Compound; Symmetry; Functional; Result
lanthanum indium sulfide LaIn₃S₆; P2₁/m, no. 11; DFT-HSE06; unit cell volume (Z = 2) 449.4 Å³
intermetallic W₂Pd₃Pt₄; C2/m, no. 12; DFT-r2SCAN; "unit cell volume 270.0 Å³; number of formula units Z 2"
scandium indium nitride Sc₃InN₄; P4/mmm, no. 123; DFT-PBEsol; "unit cell volume 92.23 Å³; number of formula units Z 1"
Dy4Mg7Ge6; C2/m; DFT-r2SCAN; "unit cell volume (34 atoms) 733.7 Å³; volume per atom 21.58 Å³"